Formula & Symmetry & Functional & Largest shear thickness coupling k2 [%] & Largest clamped film e31f [C/m²] & Largest harvesting figure [GPa] \\
\hline
HP-bismuth sesquioxide & - & DFT (r2SCAN) & 9.8 & 1.42 & 5.7 \\
EuIr$_{2}$P$_{2}$ & #154 & r2SCAN and PBEsol+U & 6.2 & 1.77 & 8.0 \\